Simulation summary

When Fm-3m Pt(110) on Pm-3m ScPd3(110), fit 3 is calculated with r2SCAN+rVV10, the work of separation is 5.10 J/m2, the minimum interfacial distance is 2.76 Å and the Φ(film) − Φ(substrate) is 1.64 eV.
We ran r2SCAN+U on samarium cobalt palladium oxide (Sm2CoPdO6) in P2_1/c (remark: 4f levels left out) and found that its energy above hull (E_hull) is 0.0 meV per atom, its crystallographic density Dx is 7.88 g/cm3 and its non-4f contribution to the total magnetic moment is 0.00 μB per formula unit.
When InAl4P4Sb in R3m (+3% uniaxial strain along [11-20]) is calculated with PET-OMat-S (machine-learned potential), the minimum optical phonon frequency ω_min at the Γ point (imaginary modes negative) is 36.12 cm-1.
When zinc aluminum sulfide (ZnAl2S4) in I-42m is calculated with r2SCAN, the ε_inf is 4.75, the ionic part of the relative permittivity is 2.72, the refractive index n is 2.18, the Δn is 0.013, the sub-gap reflectivity R is 0.138 and the electronic contribution to the polarizability is 19.2 Å³ per formula unit.
We ran r2SCAN+rVV10 on thallium uranium neptunium sulfide (Tl2UNpS6) in P2_1/c and found that its enthalpy of formation is -1.18 eV per atom.
We ran PBEsol on HfTiSi in P4/nmm (+0.8% uniaxial strain along [110]) (remark: without LO-TO splitting) and found that its highest-frequency Γ mode without LO–TO splitting is 366 cm-1.
We ran r2SCAN+SOC on a neutral Ge-on-Te antisite in Cu2CdGeS2Te2 in Fmm2 (32-atom cell, from the pure elements) (remark: doubtful: it includes the strain energy of another functional's geometry) and found that its formation enthalpy is 1.48 eV.
We ran r2SCAN on CsRe(H3PO4)(HPO4)2 in P-1 and found that its C11 is 42.1 GPa, its C12 is 13.6 GPa, its C13 is 13.7 GPa, its C22 is 41.5 GPa, its C23 is 17.9 GPa and its C33 is 40.4 GPa.